First-principles data

Calculations on Ca3MgO4 in Cmmm with r2SCAN yield an entropy of lattice vibrations at 50 K of 4.0 J/(mol K), an entropy of lattice vibrations at 100 K of 27.2 J/(mol K), an entropy of lattice vibrations at 200 K of 96.0 J/(mol K), an entropy of lattice vibrations at 298 K of 156.0 J/(mol K), an entropy of lattice vibrations at 600 K of 281.6 J/(mol K) and an entropy of lattice vibrations at 1000 K of 380.0 J/(mol K).

With PBEsol+DMFT, we obtain for Cr3Si in Pm-3n a coefficient of the T-linear term in the electronic heat capacity of 7.708 mJ/(mol K²).

Calculations on CaSiTeO6 in P312 with r2SCAN yield a C$_{V}$ at 50 K of 14.4 J/(mol K), a C$_{V}$ at 100 K of 47.7 J/(mol K), a C$_{V}$ at 200 K of 109.8 J/(mol K), a C$_{V}$ at 298 K of 151.2 J/(mol K), a C$_{V}$ at 600 K of 200.7 J/(mol K) and a C$_{V}$ at 1000 K of 215.1 J/(mol K).

Calculations on IrSc$_{3}$Ge$_{3}$ in Cmcm with r2SCAN yield a distance to the convex hull of 79 meV per atom, a crystal binding energy relative to isolated atoms of 5.28 eV per atom, a DOS at the Fermi level of 0.66 per eV per atom, a band-structure Sommerfeld coefficient γ$_{band}$ of 10.92 mJ/(mol K²), a volumetric mass density of 7.17 g/cm^3 and a ΔE$_{f}$ with SOC of -0.875 eV per atom.

With r²SCAN+U, we obtain for SrVO3 in P21/m a C$_{V}$ at 50 K of 17.0 J/(mol K), a C$_{V}$ at 100 K of 44.5 J/(mol K), a C$_{V}$ at 200 K of 79.0 J/(mol K), a C$_{V}$ at 298 K of 96.5 J/(mol K), a C$_{V}$ at 600 K of 115.5 J/(mol K) and a C$_{V}$ at 1000 K of 121.5 J/(mol K).

Calculations on ScIn4N5 in P3m1 with PET-MAD, harmonic, on a structure that the potential relaxed and DFT didn't yield an upper edge divided by lower edge of the lowest-frequency gap in the phonon spectrum computed with a machine-learning force field (1 without a gap) of 1, a zero-point energy from a machine-learned potential of 63.0 meV per atom and a vibrational entropy at 298 K from a machine-learning potential of 215 J/(mol K).

With r2SCAN, we obtain for SrY5Ag6 in Cmmm a distance to the convex hull of 29 meV per atom, a crystal binding energy relative to isolated atoms of 3.59 eV per atom, a DOS at the Fermi level of 0.61 per eV per atom, a band-structure Sommerfeld coefficient γ$_{band}$ of 17.3 mJ/(mol K²) and a volumetric mass density of 6.64 g/cm^3.

With r2SCAN, we obtain for Pd$_{2}$Y$_{7}$Se$_{2}$ in Imm2 a distance to the convex hull of 22 meV per atom, a crystal binding energy relative to isolated atoms of 4.89 eV per atom, a DOS at the Fermi level of 0.64 per eV per atom, a band-structure Sommerfeld coefficient γ$_{band}$ of 16.5 mJ/(mol K²) and a volumetric mass density of 5.81 g/cm^3.

With PBEsol+DMFT, we obtain for Ti$_{2}$TaSe$_{6}$ in C2/m (-3.6% (001) biaxial strain) a coefficient of the T-linear term in the electronic heat capacity of 10.998 mJ/(mol K²).

With r²SCAN+U, quasi-harmonic to first order, at constant pressure, with the electrons' part, if any, we obtain for NbCr$_{2}$Y$_{4}$SbO$_{14}$ in C2 a r2SCAN+U isobaric heat capacity at 300 K of 425 J/(mol K).

With r²SCAN+rVV10, we obtain for Rb3KNa2Bi2 in P3m1, No. 156 an entropy of lattice vibrations at 50 K of 98.4 J/(mol K), an entropy of lattice vibrations at 100 K of 207.2 J/(mol K), an entropy of lattice vibrations at 200 K of 336.0 J/(mol K), an entropy of lattice vibrations at 298 K of 414.4 J/(mol K), an entropy of lattice vibrations at 600 K of 552.8 J/(mol K) and an entropy of lattice vibrations at 1000 K of 654.4 J/(mol K).

With r2SCAN, we obtain for Ga$_{3}$MnTi$_{6}$ in P2$_{1}$/m a distance to the convex hull of 71 meV per atom, a crystal binding energy relative to isolated atoms of 4.34 eV per atom, a DOS at the Fermi level of 0.50 per eV per atom, a band-structure Sommerfeld coefficient γ$_{band}$ of 11.8 mJ/(mol K²) and a volumetric mass density of 5.96 g/cm^3.

Calculations on Mg2Pd5Ag in Pbam with r2SCAN yield a distance to the convex hull of 20 meV per atom, a crystal binding energy relative to isolated atoms of 3.79 eV per atom, a DOS at the Fermi level of 0.60 per eV per atom, a band-structure Sommerfeld coefficient γ$_{band}$ of 11.28 mJ/(mol K²) and a volumetric mass density of 9.21 g/cm^3.

With r²SCAN+rVV10, we obtain for MnZnBaSe$_{3}$ in Cmcm an entropy of lattice vibrations at 50 K of 37.2 J/(mol K), an entropy of lattice vibrations at 100 K of 100.8 J/(mol K), an entropy of lattice vibrations at 200 K of 189.6 J/(mol K), an entropy of lattice vibrations at 298 K of 246.6 J/(mol K), an entropy of lattice vibrations at 600 K of 349.2 J/(mol K) and an entropy of lattice vibrations at 1000 K of 425.4 J/(mol K).

With r²SCAN, harmonic, we obtain for Bi$_{8}$AuPt$_{3}$ in R$\bar{3}$ a r2SCAN vibrational entropy at 298 K of 570 J/(mol K), a r2SCAN maximum zone-center phonon frequency without the nonanalytic correction of 141 cm⁻¹, a wavenumber of the largest imaginary mode at the r²SCAN level (written as negative, 0 if absent) of 0 cm⁻¹, a r2SCAN frequency of the lowest optical mode at Γ (negative values denote imaginary frequencies) of 42 cm⁻¹, a r2SCAN phonon frequency averaged over all modes of 92 cm⁻¹ and a r2SCAN-calculated energy of zero-point motion of 17.2 meV per atom.

Calculations on La$_{5}$SrTe$_{8}$ in I$\bar{4}$ with r²SCAN+rVV10 yield a distance to the convex hull of 1 meV per atom, a crystal binding energy relative to isolated atoms of 4.98 eV per atom, a DOS at the Fermi level of 0.60 per eV per atom, a band-structure Sommerfeld coefficient γ$_{band}$ of 19.9 mJ/(mol K²), a volumetric mass density of 6.56 g/cm^3 and a ΔE$_{f}$ with SOC of -1.892 eV per atom.

With r2SCAN, we obtain for TcPb$_{2}$Na$_{3}$O$_{6}$ in C2/m a distance to the convex hull of 105 meV per atom, a crystal binding energy relative to isolated atoms of 4.18 eV per atom, a DOS at the Fermi level of 0.14 per eV per atom, a band-structure Sommerfeld coefficient γ$_{band}$ of 4.1 mJ/(mol K²), a volumetric mass density of 6.65 g/cm^3 and a ΔE$_{f}$ with SOC of -1.457 eV per atom.

With r2SCAN, we obtain for Al$_{2}$Cu$_{4}$Pa in I4/mmm a distance to the convex hull of 22 meV per atom, a crystal binding energy relative to isolated atoms of 4.40 eV per atom, a DOS at the Fermi level of 0.51 per eV per atom, a band-structure Sommerfeld coefficient γ$_{band}$ of 8.40 mJ/(mol K²), a volumetric mass density of 8.69 g/cm^3 and a ΔE$_{f}$ with SOC of -0.256 eV per atom.

With r2SCAN, we obtain for BaSr3Pd in Pm-3m a distance to the convex hull of 23 meV per atom, a crystal binding energy relative to isolated atoms of 2.58 eV per atom, a DOS at the Fermi level of 0.58 per eV per atom, a band-structure Sommerfeld coefficient γ$_{band}$ of 6.80 mJ/(mol K²) and a volumetric mass density of 3.61 g/cm^3.

With PBEsol+DMFT, we obtain for NiSc$_{2}$Mg$_{2}$ in I4/mmm (+2% (001) biaxial strain) a coefficient of the T-linear term in the electronic heat capacity of 7.145 mJ/(mol K²).

Calculations on Ag$_{3}$Mg$_{4}$ in R$\bar{3}$ with r2SCAN yield a distance to the convex hull of 6 meV per atom, a crystal binding energy relative to isolated atoms of 2.39 eV per atom, a DOS at the Fermi level of 0.28 per eV per atom, a band-structure Sommerfeld coefficient γ$_{band}$ of 4.62 mJ/(mol K²) and a volumetric mass density of 5.40 g/cm^3.

Calculations on Sc2MgMnC in P4/mmm with r2SCAN yield a distance to the convex hull of 23 meV per atom, a crystal binding energy relative to isolated atoms of 4.46 eV per atom, a DOS at the Fermi level of 0.60 per eV per atom, a band-structure Sommerfeld coefficient γ$_{band}$ of 7.10 mJ/(mol K²) and a volumetric mass density of 3.54 g/cm^3.

With PBEsol+DMFT, we obtain for Fe$_{3}$W in Pm$\bar{3}$m a coefficient of the T-linear term in the electronic heat capacity of 28.452 mJ/(mol K²).

Calculations on SnSc$_{2}$YN in P4/mmm with r2SCAN yield a distance to the convex hull of 99 meV per atom, a crystal binding energy relative to isolated atoms of 5.28 eV per atom, a DOS at the Fermi level of 0.68 per eV per atom, a band-structure Sommerfeld coefficient γ$_{band}$ of 8.05 mJ/(mol K²), a volumetric mass density of 5.41 g/cm^3 and a ΔE$_{f}$ with SOC of -1.233 eV per atom.